Simulation summary

[r2SCAN] In6Au3Ca2 (P-62m, hexagonal): shortest Au–In bond length = 2.65 Å, shortest Ca–Au bond length = 3.46 Å
[r2SCAN] SnZn6Ca2 (P-3m1, trigonal): shortest Zn–Zn distance = 2.53 Å, shortest Zn–Sn bond length = 2.83 Å, shortest Ca–Zn bond length = 3.15 Å
[r2SCAN+rVV10] barium ditelluride (I4/mcm, tetragonal): shortest Te–Te distance = 2.79 Å, shortest Ba–Te bond length = 3.58 Å
[r2SCAN] AuBa3 (P4/mmm, tetragonal): shortest Ba–Au bond length = 3.45 Å, shortest Ba–Ba distance = 3.72 Å
[r2SCAN] PdCa2F6 (P4_2/mnm, tetragonal): shortest Pd–F bond length = 2.18 Å, shortest Ca–F bond length = 2.24 Å
[r2SCAN] AlZn2Ti2 (Cmmm, orthorhombic): shortest Zn–Zn distance = 2.45 Å, shortest Zn–Al bond length = 2.59 Å, shortest Ti–Ti distance = 2.73 Å
[r2SCAN] Cu9SbAs2S12 (I-42m, tetragonal): shortest As–S bond length = 2.27 Å, shortest Cu–S bond length = 2.27 Å, shortest Sb–S bond length = 2.42 Å
[r2SCAN] IrNa2TeO6 (R3, rhombohedral): shortest Te–O bond length = 1.95 Å, shortest Ir–O bond length = 2.01 Å, shortest Na–O bond length = 2.27 Å
[r2SCAN+rVV10] C10H8CdClN3S (P-1, triclinic): shortest Cd–Cl bond length = 2.56 Å
[r2SCAN] Al3Pt4NiY2 (P-4m2, tetragonal): shortest Pt–Al bond length = 2.44 Å, shortest Ni–Pt bond length = 2.54 Å, shortest Y–Pt bond length = 3.06 Å
[r2SCAN] ordered Hf0.8Zr0.2C (I4/m, tetragonal): shortest Hf–C bond length = 2.31 Å, shortest Zr–C bond length = 2.33 Å
[r2SCAN+rVV10] HgY2I2 (R-3m, rhombohedral): shortest Y–Hg bond length = 3.02 Å, shortest Y–I bond length = 3.12 Å
[r2SCAN] Mo4BiAgO14 (I4, tetragonal): shortest Mo–O bond length = 1.72 Å, shortest Bi–O bond length = 2.42 Å, shortest Ag–O bond length = 2.44 Å
[r2SCAN] Zn2Ca3As4 (C2/m, monoclinic): shortest As–As distance = 2.48 Å, shortest Zn–As bond length = 2.54 Å, shortest Ca–As bond length = 2.95 Å
[r2SCAN+U] CuMnPtO6 (C2/c): shortest Mn–O bond length = 1.88 Å, shortest Pt–O bond length = 1.94 Å, shortest Cu–O bond length = 1.97 Å
[r2SCAN] CaRhP (P21/c): shortest Rh–P bond length = 2.25 Å, shortest Ca–Rh bond length = 2.99 Å